Formula	Space group	Case	Functional	Remark	Result
alpha-calcium fluoride	-	La_Ca–H_i center	HSE06	the host may rearrange around La_Ca–H_i(-2); another spin is within 0.1 eV	net spin moment (charge -2) 0 μB
diamond cubic silicon	Fd-3m	Au_Si–Bi_Si center	HSE06	another spin is within 0.1 eV	net spin moment (charge +1) 3 μB; net spin moment (charge 0) 0 μB
wurtzite ZnO	P63mc	Cu on Zn's site next to S on O's site	HSE06	Cu_Zn–S_O(+4) may not be converged; Cu_Zn–S_O can rearrange into a lower defect	net spin moment (charge +4) 1 μB
4H-silicon carbide	-	Al_Si–N_C center	HSE06	-	net spin moment (charge 0) 0 μB
wurtzite GaN	P63mc	S on N's site next to interstitial N	HSE06	-	net spin moment (charge +1) 1 μB; net spin moment (charge 0) 0 μB
monoclinic zirconia	P21/c	C_O–Ti_Zr center	HSE06	-	net spin moment (charge +4) 0 μB; net spin moment (charge +2) 0 μB; net spin moment (charge -2) 0 μB
alpha-alumina	-	Y_Al–V_O center	HSE06	a lower state of Y_Al–v_O(+3) may be missing	net spin moment (charge +3) 1 μB
β-gallium oxide	C2/m	Mg_Ga–Mg_Ga center	HSE06	-	net spin moment (charge +1) 3 μB; net spin moment (charge 0) 2 μB; net spin moment (charge -1) 1 μB; net spin moment (charge -2) 0 μB
monoclinic HfO2	P21/c	F on O's site next to Y on Hf's site	HSE06	-	net spin moment (charge +1) 1 μB; net spin moment (charge 0) 0 μB; net spin moment (charge -1) 1 μB
ceria (CeO2)	Fm-3m	Sc on Ce's site next to a vacancy of O	HSE06	a lower state of Sc_Ce–v_O(0) may be missing	net spin moment (charge 0) 1 μB
cubic indium oxide	-	Mo_In–Zr_In center	HSE06	-	net spin moment (charge +4) 0 μB; net spin moment (charge +3) 1 μB; net spin moment (charge +2) 2 μB
zinc-blende InP	F-43m	S on P's site next to a vacancy of P	HSE06	the host may rearrange around S_P–v_P(0)	net spin moment (charge 0) 0 μB